Calculations on RaPb₂TeSe₂ (P3̄m1, No. 164) with r2SCAN+rVV10 yield a unit cell volume of 204.2 Å³ and a number of formula units Z of 1.
Calculations on 1T-TiSe₂ with LDA yield a unit-cell volume (3 atoms) of 61.05 Å³ and a volume per atom of 20.35 Å³.
Calculations on Ti3PbB (Pm-3m) with r2SCAN+rVV10 yield a unit cell volume (5 atoms) of 80.80 Å³.
With r²SCAN, we obtain for Gd₄O₂N₂Se (R3̄m, No. 166) a unit cell volume (hexagonal axes, Z = 3) of 456.8 Å³.
With r²SCAN, we obtain for NiCo5S8 (F-43m) a cell volume V (Z = 4) of 823.8 Å³.
With r2SCAN+rVV10, we obtain for V₂MoTe₆ (C2/m, No. 12) a conventional cell volume of 465.8 Å³ and a number of formula units Z of 2.
With r²SCAN, we obtain for Na₄Ni₃FeO₈ (C2/m, No. 12) a unit cell volume (Z = 2) of 318.7 Å³.
With r2SCAN+rVV10, we obtain for Cs₃AuHF (P2₁/m, No. 11) a unit-cell volume (12 atoms) of 413.3 Å³.
Calculations on In₂Ga₅P₅Sb₂ (R3m, No. 160) with SG4 yield a volume of the unit cell (hexagonal axes) of 998.2 Å³, a number of formula units Z of 3 and a volume per atom of 23.77 Å³.
With GGA-PBEsol, we obtain for Y₂Fe₂Ga₂C (C2/m, No. 12) a volume of the conventional unit cell of 223.0 Å³, a number of atoms in the cell of 14 and a volume per atom of 15.93 Å³.
Calculations on SiTe₂ (I4/mcm, No. 140) with GGA-PBEsol yield a conventional cell volume of 299.3 Å³ and a number of formula units Z of 4.
Calculations on CaMg₂As₂O₈ (P3̄, No. 147) with r2SCAN+rVV10 yield a cell volume V (13 atoms) of 187.9 Å³ and a volume per atom of 14.45 Å³.
Calculations on KLiGa2S4 (I-4) with GGA-PBEsol yield a unit cell volume of 358.6 Å³ and a number of atoms in the cell of 16.
Calculations on rhombohedral Al₄C₃ (R3̄m, No. 166) with PBE+D3(BJ) yield a unit cell volume (hexagonal axes, 21 atoms) of 236.5 Å³.
Calculations on Ta₄V₂Ge₅ (Ibam, No. 72) with PET-OMat-S (machine-learned potential) yield a unit cell volume (44 atoms) of 691.4 Å³.
With MS1, we obtain for Rb₃Sc₂AlSb₃H₃ (R3, No. 146) a unit cell volume (hexagonal axes) of 1115 Å³ and a number of atoms in the cell of 36.
Calculations on BeZn3S2TeSe (Amm2) with GGA-PBEsol yield a conventional cell volume of 329.7 Å³ and a number of atoms in the cell of 16.
With GGA-PBE, we obtain for hexagonal LaCl3 (P63/m) a volume of the unit cell of 218.3 Å³ and a number of formula units Z of 2.
Calculations on Cr₂Rh₃Pt₄ (C2/m, No. 12) with PET-OMat-S (machine-learned potential) (remark: not the ground state) yield a conventional cell volume of 259.6 Å³ and a number of atoms in the cell of 18.
With GGA-PBEsol, we obtain for HfNbC₂ (P4/nmm, No. 129) a volume of the conventional unit cell of 92.72 Å³, a number of formula units Z of 2 and a volume per atom of 11.59 Å³.
With r²SCAN, we obtain for KMo₃S₃ (P6₃/m, No. 176) a unit cell volume of 300.6 Å³ and a number of atoms in the cell of 14.
Calculations on Cs₇LiPt₄Br₈Cl₁₆ (Cmm2, No. 35) with HSEsol yield a cell volume V of 2235 Å³ and a number of formula units Z of 2.
Calculations on Ag2Cu7Sn2Bi (P3m1) with GGA-PBE yield a unit cell volume (12 atoms) of 196.5 Å³ and a volume per atom of 16.38 Å³.
Calculations on RbGaSnF₆ (P3, No. 143) with r²SCAN yield a volume of the unit cell of 147.0 Å³ and a number of atoms in the cell of 9.